Simulation summary

Within r2SCAN+U, KCeO2 in R-3m is found to have a Pugh ratio (K/G) of 1.80, a P-wave velocity V_P of 5.12 km/s, a transverse elastic wave velocity v_t of 2.90 km/s, an average acoustic velocity of 3.22 km/s, a T_D of 366 K and a minimum phonon thermal conductivity of 0.88 W m⁻¹ K⁻¹.
Within r2SCAN+rVV10, Ca2TeS in R-3m is found to have a Pugh ratio (K/G) of 1.48, a P-wave velocity V_P of 5.12 km/s, a transverse elastic wave velocity v_t of 3.06 km/s, an average acoustic velocity of 3.38 km/s, a T_D of 335 K and a minimum phonon thermal conductivity of 0.69 W m⁻¹ K⁻¹.
Tl5Se2I in I4/mcm, #140 was studied in r2SCAN+rVV10, where its Pugh ratio (K/G) equals 2.10, its P-wave velocity V_P equals 2.17 km/s, its transverse elastic wave velocity v_t equals 1.17 km/s, its average acoustic velocity equals 1.31 km/s, its T_D equals 123 K and its minimum phonon thermal conductivity equals 0.25 W m⁻¹ K⁻¹.
BiIn2S4 in P4/nnc, #126 was studied in r2SCAN+rVV10, where its Pugh ratio (K/G) equals 1.52, its P-wave velocity V_P equals 2.94 km/s, its transverse elastic wave velocity v_t equals 1.74 km/s, its average acoustic velocity equals 1.93 km/s, its T_D equals 191 K and its minimum phonon thermal conductivity equals 0.40 W m⁻¹ K⁻¹.
Within DFT-r2SCAN, Ca12Zn6In in Im-3, #204 (remark: metallic, and in good metals electrons carry most of the heat) is found to have a Pugh ratio (K/G) of 1.73, a P-wave velocity V_P of 4.12 km/s, a transverse elastic wave velocity v_t of 2.35 km/s, an average acoustic velocity of 2.62 km/s, a T_D of 250 K and a minimum phonon thermal conductivity of 0.51 W m⁻¹ K⁻¹.
Sr3SeS2 in P-3m1 was studied in r2SCAN+rVV10, where its Pugh ratio (K/G) equals 1.51, its P-wave velocity V_P equals 4.95 km/s, its transverse elastic wave velocity v_t equals 2.93 km/s, its average acoustic velocity equals 3.25 km/s, its T_D equals 318 K and its minimum phonon thermal conductivity equals 0.65 W m⁻¹ K⁻¹.
C8H20Br2CoO6 in P-1, #2 was studied in r2SCAN+rVV10, where its Pugh ratio (K/G) equals 1.63, its P-wave velocity V_P equals 3.64 km/s, its transverse elastic wave velocity v_t equals 2.12 km/s, its average acoustic velocity equals 2.35 km/s, its T_D equals 332 K and its minimum phonon thermal conductivity equals 0.99 W m⁻¹ K⁻¹.
Within r2SCAN+rVV10, pyrite-type CdSe2 in Pa-3 is found to have a Pugh ratio (K/G) of 2.69, a P-wave velocity V_P of 3.84 km/s, a transverse elastic wave velocity v_t of 1.92 km/s, an average acoustic velocity of 2.15 km/s, a T_D of 221 K and a minimum phonon thermal conductivity of 0.51 W m⁻¹ K⁻¹.
CaLaRhGa in Amm2, #38 was studied in DFT-r2SCAN (remark: metallic, and in good metals electrons carry most of the heat), where its Pugh ratio (K/G) equals 2.55, its P-wave velocity V_P equals 3.76 km/s, its transverse elastic wave velocity v_t equals 1.91 km/s, its average acoustic velocity equals 2.14 km/s, its T_D equals 218 K and its minimum phonon thermal conductivity equals 0.49 W m⁻¹ K⁻¹.
Hf3Co2RhGa3 in P-62m, #189 was studied in DFT-r2SCAN (remark: metallic, and in good metals electrons carry most of the heat), where its Pugh ratio (K/G) equals 2.45, its P-wave velocity V_P equals 4.64 km/s, its transverse elastic wave velocity v_t equals 2.39 km/s, its average acoustic velocity equals 2.67 km/s, its T_D equals 318 K and its minimum phonon thermal conductivity equals 0.84 W m⁻¹ K⁻¹.
BaLaAuS3 in Cmcm was studied in r2SCAN+rVV10, where its Pugh ratio (K/G) equals 2.21, its P-wave velocity V_P equals 3.78 km/s, its transverse elastic wave velocity v_t equals 2.01 km/s, its average acoustic velocity equals 2.24 km/s, its T_D equals 227 K and its minimum phonon thermal conductivity equals 0.50 W m⁻¹ K⁻¹.
Within DFT-r2SCAN, MnCoRuSn in F-43m, #216 (remark: metallic, and in good metals electrons carry most of the heat) is found to have a Pugh ratio (K/G) of 2.01, a P-wave velocity V_P of 5.40 km/s, a transverse elastic wave velocity v_t of 2.95 km/s, an average acoustic velocity of 3.29 km/s, a T_D of 402 K and a minimum phonon thermal conductivity of 1.1 W m⁻¹ K⁻¹.
Within DFT-r2SCAN, RhZnIn2 in P63/mmc (remark: metallic, and in good metals electrons carry most of the heat) is found to have a Pugh ratio (K/G) of 2.52, a P-wave velocity V_P of 4.40 km/s, a transverse elastic wave velocity v_t of 2.24 km/s, an average acoustic velocity of 2.51 km/s, a T_D of 284 K and a minimum phonon thermal conductivity of 0.71 W m⁻¹ K⁻¹.
Within r2SCAN+rVV10, CsCdAuS2 in Cmme, #67 is found to have a Pugh ratio (K/G) of 2.47, a P-wave velocity V_P of 2.57 km/s, a transverse elastic wave velocity v_t of 1.32 km/s, an average acoustic velocity of 1.48 km/s, a T_D of 146 K and a minimum phonon thermal conductivity of 0.32 W m⁻¹ K⁻¹.
Within DFT-r2SCAN, Y6GeAs5 in C2/m, #12 (remark: metallic, and in good metals electrons carry most of the heat) is found to have a Pugh ratio (K/G) of 1.72, a P-wave velocity V_P of 5.07 km/s, a transverse elastic wave velocity v_t of 2.90 km/s, an average acoustic velocity of 3.22 km/s, a T_D of 329 K and a minimum phonon thermal conductivity of 0.71 W m⁻¹ K⁻¹.
Sr2MgGe2O7 in P-42_1m, #113 was studied in DFT-r2SCAN, where its Pugh ratio (K/G) equals 2.15, its P-wave velocity V_P equals 5.65 km/s, its transverse elastic wave velocity v_t equals 3.03 km/s, its average acoustic velocity equals 3.38 km/s, its T_D equals 410 K and its minimum phonon thermal conductivity equals 1.1 W m⁻¹ K⁻¹.
Within r2SCAN+rVV10, ZrTe2 in P6_3mc, #186 (remark: metallic, and in good metals electrons carry most of the heat) is found to have a Pugh ratio (K/G) of 1.67, a P-wave velocity V_P of 2.77 km/s, a transverse elastic wave velocity v_t of 1.60 km/s, an average acoustic velocity of 1.78 km/s, a T_D of 167 K and a minimum phonon thermal conductivity of 0.33 W m⁻¹ K⁻¹.
Within r2SCAN+rVV10, C6H12Cl6N8O2P6 in P-1, #2 is found to have a Pugh ratio (K/G) of 2.14, a P-wave velocity V_P of 3.24 km/s, a transverse elastic wave velocity v_t of 1.74 km/s, an average acoustic velocity of 1.94 km/s, a T_D of 247 K and a minimum phonon thermal conductivity of 0.68 W m⁻¹ K⁻¹.
Gd3GaO6 in Cmc2_1, #36 was studied in DFT-r2SCAN, where its Pugh ratio (K/G) equals 2.33, its P-wave velocity V_P equals 5.46 km/s, its transverse elastic wave velocity v_t equals 2.85 km/s, its average acoustic velocity equals 3.19 km/s, its T_D equals 396 K and its minimum phonon thermal conductivity equals 1.1 W m⁻¹ K⁻¹.
Within DFT-r2SCAN, CaMg4Ge2 in P4_2/mnm, #136 (remark: metallic, and in good metals electrons carry most of the heat) is found to have a Pugh ratio (K/G) of 1.51, a P-wave velocity V_P of 5.59 km/s, a transverse elastic wave velocity v_t of 3.32 km/s, an average acoustic velocity of 3.67 km/s, a T_D of 390 K and a minimum phonon thermal conductivity of 0.86 W m⁻¹ K⁻¹.
Sc2Au4ZnAl in R-3m, #166 was studied in DFT-r2SCAN (remark: metallic, and in good metals electrons carry most of the heat), where its Pugh ratio (K/G) equals 7.17, its P-wave velocity V_P equals 3.58 km/s, its transverse elastic wave velocity v_t equals 1.23 km/s, its average acoustic velocity equals 1.40 km/s, its T_D equals 160 K and its minimum phonon thermal conductivity equals 0.50 W m⁻¹ K⁻¹.
Within r2SCAN+rVV10, SrEr2Se4 in Pnma, #62 is found to have a Pugh ratio (K/G) of 1.90, a P-wave velocity V_P of 3.96 km/s, a transverse elastic wave velocity v_t of 2.20 km/s, an average acoustic velocity of 2.45 km/s, a T_D of 244 K and a minimum phonon thermal conductivity of 0.52 W m⁻¹ K⁻¹.
Within DFT-r2SCAN, defect chalcopyrite HgAl2Se4 is found to have a Pugh ratio (K/G) of 1.82, a P-wave velocity V_P of 3.58 km/s, a transverse elastic wave velocity v_t of 2.02 km/s, an average acoustic velocity of 2.24 km/s, a T_D of 225 K and a minimum phonon thermal conductivity of 0.48 W m⁻¹ K⁻¹.
FeSb2O6 in P4_2/mnm, #136 was studied in r2SCAN+U, where its Pugh ratio (K/G) equals 2.00, its P-wave velocity V_P equals 7.18 km/s, its transverse elastic wave velocity v_t equals 3.93 km/s, its average acoustic velocity equals 4.38 km/s, its T_D equals 579 K and its minimum phonon thermal conductivity equals 1.6 W m⁻¹ K⁻¹.
La4Sn2Sb in I-42d, #122 was studied in DFT-r2SCAN (remark: metallic, and in good metals electrons carry most of the heat), where its Pugh ratio (K/G) equals 1.89, its P-wave velocity V_P equals 3.69 km/s, its transverse elastic wave velocity v_t equals 2.05 km/s, its average acoustic velocity equals 2.29 km/s, its T_D equals 211 K and its minimum phonon thermal conductivity equals 0.42 W m⁻¹ K⁻¹.
Sc2Te3 in R-3c, #167 was studied in r2SCAN+rVV10, where its Pugh ratio (K/G) equals 2.01, its P-wave velocity V_P equals 4.14 km/s, its transverse elastic wave velocity v_t equals 2.26 km/s, its average acoustic velocity equals 2.52 km/s, its T_D equals 242 K and its minimum phonon thermal conductivity equals 0.50 W m⁻¹ K⁻¹.
Within DFT-r2SCAN, Ti4PdCu in P4/mmm, #123 (remark: metallic, and in good metals electrons carry most of the heat) is found to have a Pugh ratio (K/G) of 2.44, a P-wave velocity V_P of 5.86 km/s, a transverse elastic wave velocity v_t of 3.02 km/s, an average acoustic velocity of 3.38 km/s, a T_D of 403 K and a minimum phonon thermal conductivity of 1.1 W m⁻¹ K⁻¹.
Within r2SCAN+rVV10, C4H12O14P2Zn in P-1 is found to have a Pugh ratio (K/G) of 1.70, a P-wave velocity V_P of 4.81 km/s, a transverse elastic wave velocity v_t of 2.76 km/s, an average acoustic velocity of 3.07 km/s, a T_D of 437 K and a minimum phonon thermal conductivity of 1.3 W m⁻¹ K⁻¹.
Within DFT-r2SCAN, Pt3Au5 in Cmmm, #65 (remark: metallic, and in good metals electrons carry most of the heat) is found to have a Pugh ratio (K/G) of 6.50, a P-wave velocity V_P of 3.45 km/s, a transverse elastic wave velocity v_t of 1.23 km/s, an average acoustic velocity of 1.40 km/s, a T_D of 163 K and a minimum phonon thermal conductivity of 0.51 W m⁻¹ K⁻¹.
Within r2SCAN+U+rVV10, Mn(H2PO4)2·2H2O in P21/c is found to have a Pugh ratio (K/G) of 2.06, a P-wave velocity V_P of 5.69 km/s, a transverse elastic wave velocity v_t of 3.09 km/s, an average acoustic velocity of 3.44 km/s, a T_D of 491 K and a minimum phonon thermal conductivity of 1.5 W m⁻¹ K⁻¹.
RhIrB in P21/m was studied in DFT-r2SCAN (remark: metallic, and in good metals electrons carry most of the heat), where its Pugh ratio (K/G) equals 2.59, its P-wave velocity V_P equals 5.28 km/s, its transverse elastic wave velocity v_t equals 2.66 km/s, its average acoustic velocity equals 2.99 km/s, its T_D equals 391 K and its minimum phonon thermal conductivity equals 1.1 W m⁻¹ K⁻¹.
Within DFT-r2SCAN, Pd7Zn in I4/mmm, #139 (remark: metallic, and in good metals electrons carry most of the heat) is found to have a Pugh ratio (K/G) of 3.66, a P-wave velocity V_P of 4.62 km/s, a transverse elastic wave velocity v_t of 2.07 km/s, an average acoustic velocity of 2.33 km/s, a T_D of 283 K and a minimum phonon thermal conductivity of 0.81 W m⁻¹ K⁻¹.